Computed values

We ran DFT-r2SCAN on hexagonal BaCu₂Al₃ (space group No. 191) and found that its magnitude of the Cu quadrupole coupling constant is 7.11 MHz, its highest NQR transition frequency for Cu is 3.55 MHz, its Al-site Vzz is -0.92 ×10²¹ V/m², its aluminum electric field gradient (EFG) asymmetry parameter is 0.48, its magnitude of the Al quadrupole coupling constant is 3.26 MHz and its highest NQR transition frequency for Al is 0.937 MHz.
When BaMg2Au3 (space group Cmcm) is calculated with DFT-r2SCAN, the magnitude of the Mg quadrupole coupling constant is 3.85 MHz and the highest NQR transition frequency for Mg is 1.14 MHz.
When monoclinic Ni₃BAs (space group No. 12) is calculated with DFT-r2SCAN, the magnitude of the As quadrupole coupling constant is 81.8 MHz and the highest NQR transition frequency for As is 40.9 MHz.
We ran DFT-r2SCAN on rhombohedral K₂Zr(IO₃)₆ (space group No. 148) and found that its magnitude of the Zr quadrupole coupling constant is 3.92 MHz, its highest NQR transition frequency for Zr is 1.18 MHz, its I-site Vzz is -58.1 ×10²¹ V/m², its iodine electric field gradient (EFG) asymmetry parameter is 0.39, its magnitude of the I quadrupole coupling constant is 967 MHz and its highest NQR transition frequency for I is 282 MHz.
When CuAlTe2 (space group I-42d) is calculated with r2SCAN+rVV10, the magnitude of the Al quadrupole coupling constant is 0.079 MHz, the highest NQR transition frequency for Al is 0.024 MHz, the Te-site Vzz is -18.8 ×10²¹ V/m² and the tellurium electric field gradient (EFG) asymmetry parameter is 0.77.
When tetragonal VRuBi (space group No. 129) is calculated with r2SCAN+rVV10, the magnitude of the Ru quadrupole coupling constant is 64.8 MHz, the highest NQR transition frequency for Ru is 19.4 MHz, the Bi-site Vzz is -32.7 ×10²¹ V/m², the bismuth electric field gradient (EFG) asymmetry parameter is 0.00, the magnitude of the Bi quadrupole coupling constant is 333 MHz and the highest NQR transition frequency for Bi is 55.5 MHz.
When Ba2Eu(AsO4)2 (space group R-3m) is calculated with DFT-r2SCAN, the magnitude of the Eu quadrupole coupling constant is 460 MHz, the highest NQR transition frequency for Eu is 138 MHz, the As-site Vzz is -2.13 ×10²¹ V/m², the arsenic electric field gradient (EFG) asymmetry parameter is 0.00, the magnitude of the As quadrupole coupling constant is 16.0 MHz and the highest NQR transition frequency for As is 8.00 MHz.
We ran r2SCAN+rVV10 on trigonal ThReBr (space group No. 164) and found that its magnitude of the Br quadrupole coupling constant is 7.90 MHz and its highest NQR transition frequency for Br is 3.95 MHz.
We ran r2SCAN+rVV10 on AlS (space group R-3m) and found that its magnitude of the S quadrupole coupling constant is 7.85 MHz and its highest NQR transition frequency for S is 3.93 MHz.
We ran DFT-r2SCAN on tetragonal Y₃MgAl₂ (space group No. 123) and found that its magnitude of the Al quadrupole coupling constant is 2.19 MHz and its highest NQR transition frequency for Al is 0.657 MHz.
When rhombohedral GdNiAl₄Ge₂ (space group No. 166) is calculated with DFT-r2SCAN, the magnitude of the Ni quadrupole coupling constant is 3.59 MHz, the highest NQR transition frequency for Ni is 1.79 MHz, the Ge-site Vzz is -0.30 ×10²¹ V/m², the germanium electric field gradient (EFG) asymmetry parameter is 0.00, the magnitude of the Ge quadrupole coupling constant is 1.43 MHz and the highest NQR transition frequency for Ge is 0.238 MHz.
We ran DFT-r2SCAN on monoclinic Sr₂PrSbO₆ (space group No. 14) and found that its magnitude of the Sb quadrupole coupling constant is 17.0 MHz and its highest NQR transition frequency for Sb is 4.50 MHz.
When hexagonal Ti₃IrPtIn₃ (space group No. 174) is calculated with DFT-r2SCAN, the magnitude of the In quadrupole coupling constant is 160 MHz and the highest NQR transition frequency for In is 26.6 MHz.
When tetragonal NbZnGa₂ (space group No. 119) is calculated with DFT-r2SCAN, the magnitude of the Zn quadrupole coupling constant is 9.12 MHz and the highest NQR transition frequency for Zn is 2.74 MHz.
We ran DFT-r2SCAN on monoclinic VAu₈Al₂ (space group No. 8) and found that its magnitude of the Al quadrupole coupling constant is 5.71 MHz and its highest NQR transition frequency for Al is 1.65 MHz.
We ran r2SCAN+rVV10 on kalicinite (KHCO₃) and found that its magnitude of the H quadrupole coupling constant is 0.148 MHz, its highest NQR transition frequency for H is 0.119 MHz, its C-site Vzz is 2.71 ×10²¹ V/m² and its carbon electric field gradient (EFG) asymmetry parameter is 0.84.
We ran r2SCAN+U+rVV10 on Sr2CuO2Br2 (space group I4/mmm) and found that its magnitude of the Cu quadrupole coupling constant is 53.4 MHz, its highest NQR transition frequency for Cu is 26.7 MHz, its O-site Vzz is 10.6 ×10²¹ V/m², its oxygen electric field gradient (EFG) asymmetry parameter is 0.30, its magnitude of the O quadrupole coupling constant is 6.58 MHz and its highest NQR transition frequency for O is 1.94 MHz.
When tetragonal LaPd₂GeSi (space group No. 107) is calculated with DFT-r2SCAN, the magnitude of the Pd quadrupole coupling constant is 32.8 MHz, the highest NQR transition frequency for Pd is 9.84 MHz, the Ge-site Vzz is 5.11 ×10²¹ V/m², the germanium electric field gradient (EFG) asymmetry parameter is 0.00, the magnitude of the Ge quadrupole coupling constant is 24.2 MHz and the highest NQR transition frequency for Ge is 4.03 MHz.
When tetragonal Ca₂ScNi₃As₄ (space group No. 115) is calculated with DFT-r2SCAN, the magnitude of the Sc quadrupole coupling constant is 3.91 MHz and the highest NQR transition frequency for Sc is 0.838 MHz.
We ran DFT-r2SCAN on orthorhombic Sr₃InAlSn₂ (space group No. 44) and found that its magnitude of the Al quadrupole coupling constant is 3.09 MHz and its highest NQR transition frequency for Al is 0.912 MHz.
We ran DFT-r2SCAN on NaLiCuH3 (space group P21/m) and found that its magnitude of the Li quadrupole coupling constant is 0.066 MHz, its highest NQR transition frequency for Li is 0.033 MHz, its Cu-site Vzz is -7.02 ×10²¹ V/m², its copper electric field gradient (EFG) asymmetry parameter is 0.88, its magnitude of the Cu quadrupole coupling constant is 37.3 MHz and its highest NQR transition frequency for Cu is 20.9 MHz.
When rhombohedral LaCo₂Ru (space group No. 160) is calculated with DFT-r2SCAN, the magnitude of the Ru quadrupole coupling constant is 96.5 MHz and the highest NQR transition frequency for Ru is 28.9 MHz.
We ran r2SCAN+rVV10 on Rb2CaYbBi2 (space group P-4m2) and found that its magnitude of the Ca quadrupole coupling constant is 1.38 MHz, its highest NQR transition frequency for Ca is 0.296 MHz, its Bi-site Vzz is 10.2 ×10²¹ V/m², its bismuth electric field gradient (EFG) asymmetry parameter is 0.03, its magnitude of the Bi quadrupole coupling constant is 104 MHz and its highest NQR transition frequency for Bi is 17.4 MHz.
When hexagonal La₂Ti₃O₉ (space group No. 176) is calculated with DFT-r2SCAN, the magnitude of the Ti quadrupole coupling constant is 36.2 MHz and the highest NQR transition frequency for Ti is 7.76 MHz.